DFT results

formula, symmetry, functional, remark, result
iron diboride, No. 62, DFT (r2SCAN), -, cell volume V 84.84 Å³; number of formula units Z 4
Au5MgBa4, No. 11, DFT (r2SCAN), -, volume of the unit cell (20 atoms) 620.6 Å³
Pd2SrSb, No. 59, PET-OMat-S (machine-learned potential), -, volume of the conventional unit cell 193.1 Å³; number of atoms in the cell 8
ZnPd2Ti, No. 139, DFT (r2SCAN), -, cell volume V (Z = 2) 116.2 Å³
SnTi6Pb5O18, No. 25, r2SCAN+rVV10, -, volume of the conventional unit cell (Z = 1) 384.0 Å³
CdMg3TeS3, No. 160, DFT (r2SCAN), -, "unit-cell volume (hexagonal axes, 24 atoms) 617.7 Å³; volume per atom 25.74 Å³"
Bi4Au4Ca, No. 87, r2SCAN+rVV10, -, unit cell volume (18 atoms) 473.2 Å³
Hf2MgCaN4, No. 166, DFT (r2SCAN), -, "unit cell volume (hexagonal axes, 24 atoms) 290.2 Å³; volume per atom 12.09 Å³"
Y3La5Sb8, No. 166, r2SCAN+rVV10, -, conventional cell volume (hexagonal axes) 1574 Å³; number of atoms in the cell 48; volume per atom 32.80 Å³
Au, Fm-3m, HSE06+D3, -, unit cell volume (4 atoms) 66.72 Å³
SnGa2Sr3Ge, No. 44, SevenNet-l3i5 (machine-learned potential), -, volume of the conventional unit cell 418.2 Å³; number of atoms in the cell 14
1T-Gd2CCl2, -, r2SCAN+D3(BJ), -, unit cell volume 112.1 Å³; number of formula units Z 1
Ga2In2Au7, No. 12, BEEF-vdW, doubtful: it relaxed to a cell whose proportions differ from the given one's by over 8%, cell volume 475.2 Å³; number of atoms in the cell 22
sodium peroxide, No. 194, r2SCAN+D4, -, unit cell volume 96.82 Å³; number of atoms in the cell 8
Al3PAs2, No. 44, GFN1-xTB (tight binding), -, volume of the unit cell 258.0 Å³; number of atoms in the cell 12
ZrTi3O8, No. 111, SCAN+rVV10, -, volume of the unit cell 120.9 Å³; number of formula units Z 1
scandium metaphosphate, No. 9, r2SCAN+rVV10, -, volume of the unit cell 675.0 Å³; number of formula units Z 4
V2SeS, No. 44, DFT (r2SCAN), -, unit cell volume 114.6 Å³; number of formula units Z 2
AsS, C2/c, SCAN+rVV10, -, volume of the unit cell 800.5 Å³; number of formula units Z 16
K2BaMnV2O8, P-3m1, r2SCAN+U, -, unit-cell volume (14 atoms) 207.8 Å³; volume per atom 14.84 Å³
TiVCo4Sn2, P4/mmm, DFT (PBEsol), -, unit cell volume 106.3 Å³; number of atoms in the cell 8
ZnAu2Mg3, No. 65, DFT (r2SCAN), -, cell volume V 208.9 Å³; number of formula units Z 2
MnPdSb, No. 119, PET-OMat-S (machine-learned potential), not the ground state; doubtful, cell volume V (Z = 2) 120.3 Å³
strontium yttrium tantalate, No. 14, DFT (PBEsol), -, volume of the conventional unit cell 277.6 Å³; number of formula units Z 2; volume per atom 13.88 Å³